derived from DFT (r2SCAN) predicts that Ag2B2Se3S (C2, No. 5) has a starting DFT (r2SCAN) gap for G0W0 of 2.10 eV.